DFT results

Task: estimate the r2SCAN+rVV10 result for Ag2HgSiTe2Se2 (space group C2, No. 5).
Answer: formation energy -0.19 eV per atom

Q: What does r2SCAN+rVV10 with HSE06 band edges give for the hexagonal titanium(0001)/trigonal BaMg2P2(10-11) contact, coincidence cell 3 (remark: this method failed a lab check: a barrier's change between two metals on one substrate)?
A: The electron barrier is 0.0635 eV and the hole barrier is 1.69 eV.

Task: estimate the r²SCAN result for CoPd4Au (space group Pmmm, No. 47).
Answer: nearest neighbours (Pd–Pd) 2.60 Å, nearest neighbours (Co–Pd) 2.71 Å and nearest neighbours (Au–Au) 2.76 Å

Q: What does r²SCAN give for Ti3Pd (space group Pm-3n)?
A: The magnetisation is 0.093 T and the spin polarisation at Fermi level is -1 %.

Q: What does r2SCAN+rVV10 give for Ba2HfAs3 (space group Cmcm, No. 63)?
A: The calculated band gap with spin-orbit coupling is 0.00 eV.

Q: What does r²SCAN give for the neutral point defect V_Mo (site 4 of 6) in ZrTaMo14 (space group Cmmm, No. 65) (32-atom cell)?
A: The mean outward shift of the defect site's first shell of neighbours is -0.015 Å and the largest shift of a host atom is 0.052 Å.

Q: What does HSE06+SOC give for p-type carriers in rubidium aluminate (space group Fd-3m, No. 227)?
A: The Seebeck coefficient at 600 K (doping 1e+18 per cm³) is 810 μV/K, the Seebeck coefficient at 600 K (doping 1e+19 per cm³) is 612 μV/K, the Seebeck coefficient at 600 K (doping 1e+20 per cm³) is 413 μV/K and the Seebeck coefficient at 600 K (doping 1e+21 per cm³) is 215 μV/K.

Task: estimate the r²SCAN result for Hf4NbIr3 (space group I4/mmm, No. 139).
Answer: colour CIELAB (L*) 81, colour CIELAB (a*) -1, colour CIELAB (b*) 2 and colour CIELAB (C*) 3

Q: What does r2SCAN+U+rVV10 give for CoSiF6·6H2O (space group P-1, No. 2)?
A: The energy above hull is 0.0 meV/atom and the density is 2.28 g/cm³.
In the lab, CoSiF6(H2O)6 (phase not stated) shows a density of 2.087 g/cm³ (298 K).

Q: What does r²SCAN give for Cr2VTe4 (space group C2/m, No. 12)?
A: The plasma frequency is 1.51 eV, the rms Fermi velocity is 2.66 ×10⁵ m/s, the resistivity times mean free path is 62.3 ×10⁻¹⁶ Ω m², the lowest plasma frequency is 1.08 eV, the highest plasma frequency is 1.71 eV and the resistivity times mean free path along best axis is 51.3 ×10⁻¹⁶ Ω m².

Task: estimate the r²SCAN result for SrAg2Ga (space group R-3m, No. 166) (remark: without LO-TO splitting).
Answer: highest zone-center phonon frequency 169 cm⁻¹

Q: What does r²SCAN give for La4AgAu3 (space group Pm, No. 6)?
A: The field gradient Vzz (Ag) is -7.34 ×10²¹ V/m² and the field gradient's asymmetry (Ag) is 0.93.

Q: What does r2SCAN+rVV10 with HSE06 band edges give for the point defect Se_Te in Nb2SiTe4 (space group P21/c, No. 14) (site 4e at 0.12 0.73 0.88, in the growth that favours it most)?
A: The formation energy with Fermi level at valence band top (charge +2) is 0.69 eV and the formation energy with Fermi level at valence band top (charge 0) is 0.07 eV.

Q: What does r²SCAN give for FeNi3Ga2 (space group P-3m1) (remark: metallic, and in good metals electrons carry most of the heat)?
A: The bulk over shear modulus is 4.98, the longitudinal sound speed is 5.13 km/s, the transverse sound speed is 2.04 km/s, the mean sound speed is 2.31 km/s, the Debye temperature is 303 K and the minimum lattice thermal conductivity is 0.99 W/(m K).

Q: What does r2SCAN+rVV10 and r2SCAN give for PS3F (space group Pc, No. 7) (remark: signs depend on the cell's orientation)?
A: The piezoelectric stress coefficient (e11) is -0.18 C/m², the piezoelectric stress coefficient (e12) is -0.09 C/m², the piezoelectric stress coefficient (e13) is 0.02 C/m², the piezoelectric stress coefficient (e15) is -0.04 C/m², the piezoelectric stress coefficient (e24) is -0.05 C/m² and the piezoelectric stress coefficient (e26) is -0.02 C/m².

Q: What does HSE06+SOC give for an In0.125Ga0.875As0.1875P0.8125/InxAl1−xP (x = 0.1875) heterostructure on GaP(001)?
A: The electron barrier from the first layer into the second is -0.459 eV, the hole barrier from the first layer into the second is 0.605 eV, the calculated first layer's gap is 1.926 eV and the calculated second layer's gap is 2.072 eV.

Task: estimate the r²SCAN result for CdInPS (space group R3m, No. 160) (-2.4% uniaxial strain along [0001]).
Answer: lattice constant a 4.191 Å, lattice constant c 19.98 Å, density 4.757 g/cm³, mean distance to the nearest neighbour 2.521 Å, shortest distance from P to its first shell of neighbours 2.522 Å and longest distance from P to its first shell of neighbours 2.530 Å

Q: What does r²SCAN give for Hf2ZrAl2 (space group P4/mbm)?
A: The mean Bader basin volume (Hf) is 18.8 Å³, the mean Bader basin volume (Zr) is 19.4 Å³ and the mean Bader basin volume (Al) is 21.3 Å³.

Task: estimate the r2SCAN+U result for BaFe(AsO4)2 (space group C2/m, No. 12).
Answer: electrons per atom (filled shells, As 4p) 1.2, band centre from the valence band top (filled shells, As 4p) -4.48 eV, electrons per atom (filled shells, O 2p) 5.0 and band centre from the valence band top (filled shells, O 2p) -2.31 eV

Q: What does r2SCAN+SOC give for C14H16N8O4Pt (space group P-1)?
A: The valence spin splitting is 0.00 meV, the valence spin splitting coefficient α is 0.00 eV Å, the conduction spin splitting is 0.00 meV and the conduction spin splitting coefficient α is 0.00 eV Å.

Task: estimate the r²SCAN result for YRh3B2 (space group P6/mmm, No. 191).
Answer: mean Bader charge (Y) 1.75 e, mean Bader charge (Rh) -0.51 e and mean Bader charge (B) -0.10 e

Q: What does r²SCAN give for KLi2P (space group R-3m, No. 166)?
A: The lattice constant a is 4.292 Å, the lattice constant c is 16.46 Å, the density is 1.592 g/cm³ and the mean distance to the nearest neighbour is 2.646 Å.

Q: What does r2SCAN shifted to the HSE06 gap give for HfZr2Au4Sn4 (space group I-42m, No. 121)?
A: The calculated onset above band gap is 0.63 eV, the onset of direct absorption at 10 per μm is 1.51 eV, the direct absorption at 589 nm is 66 per μm and the efficiency of an ideal solar cell 0.5 μm thick by direct absorption is 10.1 %.

Q: What does r²SCAN give for LaInSnGe (space group Pmmm)?
A: The plasma frequency is 6.63 eV, the rms Fermi velocity is 9.49 ×10⁵ m/s, the resistivity times mean free path is 11.4 ×10⁻¹⁶ Ω m², the lowest plasma frequency is 6.25 eV, the highest plasma frequency is 6.85 eV and the resistivity times mean free path along best axis is 10.7 ×10⁻¹⁶ Ω m².

Task: estimate the r2SCAN+rVV10 result for amorphous Si93O7 at 2.376 g/cm³ (remark: a learned potential made the glass).
Answer: harmonic heat capacity (500 K) 0.834 J/(g K) and harmonic heat capacity (600 K) 0.857 J/(g K)

Q: What does HSE give for CsHgBrICl (space group P21/m, No. 11)?
A: The calculated band gap is 3.32 eV.

Task: estimate the LDA result for OsRuRh8 (space group P2/m, No. 10) (-3% biaxial strain in the (100) plane) (remark: doubtful: the average over energy may be far from the value at the Fermi level itself, and can even change the other way).
Answer: density of states within about 0.2 eV of the Fermi level 1.111 states/eV per atom

Q: What does r²SCAN give for Sr3GeN3 (space group R-3, No. 148)?
A: The energy above hull is 0.0 meV/atom, the cohesive energy is 4.18 eV/atom and the density is 4.73 g/cm³.

Task: estimate the r2SCAN+rVV10 result for Cs2HgTiS4 (space group Fddd).
Answer: field gradient Vzz (Cs) 3.37 ×10²¹ V/m², field gradient's asymmetry (Cs) 0.41, quadrupole coupling size (Cs) 0.279 MHz, highest NQR line (Cs) 0.059 MHz, field gradient Vzz (Ti) 2.06 ×10²¹ V/m² and field gradient's asymmetry (Ti) 0.54

Q: What does r2SCAN+rVV10 give for C8H6Cl2O2 (space group P-1, No. 2)?
A: The hole mass (at 12° from the normal to the bc plane) is 7.5 m_e and the hole mass (at 12° from b) is 20 m_e.

Task: estimate the AM05 result for FeCoNi2 (space group I4/mmm, No. 139) (-1.2% biaxial strain in the (001) plane).
Answer: density of states within about 0.2 eV of the Fermi level 0.685 states/eV per atom, mean Fermi velocity 3.351 10⁵ m/s, spin polarisation near the Fermi level -53.03 % and largest spin moment on one atom 2.671 μB

Q: What does r2SCAN+rVV10 give for AuSe2O5 (space group C2/c)?
A: The mean electron effective mass is 3.00 electron masses.